| Compound | Space group | Method | Result |
|---|---|---|---|
| Sr6MgAl | I4/mmm | r2SCAN | energy above hull 48 meV/atom; cohesive energy 2.05 eV/atom; states at Fermi level 0.74 per eV per atom; unenhanced Sommerfeld coefficient 14.00 mJ/(mol K²); density 2.68 g/cm³ |
| Cu₃Mn₄O₁₂ | No. 204 | r2SCAN+U | energy above hull 53 meV/atom; states at Fermi level 0.26 per eV per atom; unenhanced Sommerfeld coefficient 11.6 mJ/(mol K²); density 5.55 g/cm³ |
| Zn4HfN4 | C2/m | PET-OMat, harmonic, on a structure that the potential relaxed and DFT didn't | ratio of the lowest phonon gap's upper edge to its lower (1 if there is no gap) by a learned potential 1; zero-point energy by a learned potential 54.4 meV per atom; vibrational entropy at 298 K by a learned potential 237.6 J/(mol K) |
| ordered Ba₀.₅Ca₁.₅Zn | No. 99 | r2SCAN | energy above hull 22 meV/atom; cohesive energy 2.02 eV/atom; states at Fermi level 0.73 per eV per atom; unenhanced Sommerfeld coefficient 5.19 mJ/(mol K²); density 3.25 g/cm³ |
| YCu3P2 | C2/m | r2SCAN | energy above hull 59 meV/atom; cohesive energy 4.41 eV/atom; states at Fermi level 0.12 per eV per atom; unenhanced Sommerfeld coefficient 1.74 mJ/(mol K²); density 6.05 g/cm³ |
| AuNb₂S₆ | No. 12 | r2SCAN+rVV10 | energy above hull 38 meV/atom; cohesive energy 4.81 eV/atom; states at Fermi level 0.22 per eV per atom; unenhanced Sommerfeld coefficient 4.77 mJ/(mol K²); density 5.35 g/cm³; formation energy with spin-orbit coupling -0.839 eV/atom |
| MnScAlS4 | Imma | r2SCAN | isochoric heat capacity (50 K) 30.1 J/(mol K); isochoric heat capacity (100 K) 82.6 J/(mol K); isochoric heat capacity (200 K) 136.5 J/(mol K); isochoric heat capacity (298 K) 155.4 J/(mol K); isochoric heat capacity (600 K) 169.4 J/(mol K); isochoric heat capacity (1000 K) 172.9 J/(mol K) |
| Nb₂MnIn | No. 123 | r2SCAN | energy above hull 109 meV/atom; cohesive energy 4.60 eV/atom; states at Fermi level 0.52 per eV per atom; unenhanced Sommerfeld coefficient 4.92 mJ/(mol K²); density 8.19 g/cm³ |